Calculated properties

With PBEsol+DMFT, we obtain for TiWB2 (space group Amm2) an electronic heat capacity coefficient γ of 1.856 mJ/(mol K²).
Calculations on the hafnium niobium carbide HfNbC2 (space group No. 59) with PBEsol+DMFT yield an electronic heat capacity coefficient γ of 3.132 mJ/(mol K²).
Calculations on CaNiGeSi2 (space group No. 107) with PBEsol+DMFT yield an electronic heat capacity coefficient γ of 3.540 mJ/(mol K²).
With PBEsol+DMFT, we obtain for the Mo-Pt compound MoPt3 (space group No. 221) (+0.75% biaxial strain in the (001) plane) an electronic heat capacity coefficient γ of 22.668 mJ/(mol K²).
Calculations on the Nb-Fe compound NbFe (space group No. 221) with PBEsol+DMFT yield an electronic heat capacity coefficient γ of 21.88 mJ/(mol K²).
With r²SCAN+rVV10, we obtain for Ba3AlS4Br (space group No. 62) an isochoric heat capacity (50 K) of 86.4 J/(mol K), an isochoric heat capacity (100 K) of 148.5 J/(mol K), an isochoric heat capacity (200 K) of 191.7 J/(mol K), an isochoric heat capacity (298 K) of 207.0 J/(mol K), an isochoric heat capacity (600 K) of 219.6 J/(mol K) and an isochoric heat capacity (1000 K) of 222.3 J/(mol K).
Calculations on V4SiC2S (space group No. 187) with r²SCAN yield an energy above hull of 106 meV/atom, a cohesive energy of 5.89 eV/atom, a states at Fermi level of 0.55 per eV per atom, an unenhanced Sommerfeld coefficient of 10.40 mJ/(mol K²) and a density of 5.33 g/cm³.
Calculations on Y3IrAl3GeSi (space group P-6) with r²SCAN yield an energy above hull of 0.0 meV/atom, a cohesive energy of 5.27 eV/atom, a states at Fermi level of 0.24 per eV per atom, an unenhanced Sommerfeld coefficient of 5.13 mJ/(mol K²), a density of 6.06 g/cm³ and a formation energy with spin-orbit coupling of -0.956 eV/atom.
With r²SCAN, we obtain for the Ag-Au-Zn compound AgAuZn6 (space group No. 187) an energy above hull of 15 meV/atom, a cohesive energy of 1.98 eV/atom, a states at Fermi level of 0.20 per eV per atom, an unenhanced Sommerfeld coefficient of 3.84 mJ/(mol K²), a density of 9.79 g/cm³ and a formation energy with spin-orbit coupling of -0.100 eV/atom.
With r²SCAN, we obtain for the Fe-Co-Ru-Ga compound FeCoRuGa (space group No. 216) an energy above hull of 55 meV/atom, a cohesive energy of 4.85 eV/atom, a states at Fermi level of 0.58 per eV per atom, an unenhanced Sommerfeld coefficient of 5.48 mJ/(mol K²) and a density of 9.50 g/cm³.
With r²SCAN+rVV10, we obtain for HfTe (space group P4/nmm) an energy above hull of 12 meV/atom, a cohesive energy of 5.40 eV/atom, a states at Fermi level of 0.56 per eV per atom, an unenhanced Sommerfeld coefficient of 2.62 mJ/(mol K²), a density of 10.27 g/cm³ and a formation energy with spin-orbit coupling of -0.799 eV/atom.
With PBEsol+DMFT, we obtain for the Ti-Cu-Ag compound Ti2CuAg3 (space group No. 187) (+0.75% biaxial strain in the (11-20) plane) an electronic heat capacity coefficient γ of 14.304 mJ/(mol K²).
Calculations on the scandium palladium antimonide ScPd6Sb2 (space group No. 12) with r²SCAN yield an energy above hull of 74 meV/atom, a cohesive energy of 4.34 eV/atom, a states at Fermi level of 0.41 per eV per atom, an unenhanced Sommerfeld coefficient of 8.73 mJ/(mol K²), a density of 10.18 g/cm³ and a formation energy with spin-orbit coupling of -0.583 eV/atom.
Calculations on sulvanite-type Cu3NbSe4 with r²SCAN, quasi-harmonic to first order, at constant pressure, with the electrons' part, if any yield a heat capacity at constant pressure at 300 K by r2SCAN of 190.4 J/(mol K).
With r²SCAN, we obtain for the scandium nickel phosphide ScNi2P2 (space group No. 139) an energy above hull of 6 meV/atom, a cohesive energy of 5.03 eV/atom, a states at Fermi level of 0.27 per eV per atom, an unenhanced Sommerfeld coefficient of 3.25 mJ/(mol K²) and a density of 5.77 g/cm³.
Calculations on the calcium rhodium platinum phosphide Ca2RhPtP2 (space group No. 26) with r²SCAN yield an energy above hull of 39 meV/atom, a cohesive energy of 4.86 eV/atom, a states at Fermi level of 0.67 per eV per atom, an unenhanced Sommerfeld coefficient of 9.54 mJ/(mol K²), a density of 6.25 g/cm³ and a formation energy with spin-orbit coupling of -1.180 eV/atom.